First-principles data

* Cs7B12H12 (Pm-3), wavelength: 555, thickness: 200: r2SCAN color coordinate a* 6, b* value 1, CIELAB chroma C*_ab 6, solar-weighted absorptance of a planar surface 71 %, visible light transmittance of a film 200 nm thick 19 %, bandwidth of hyperbolic dispersion 0.00 eV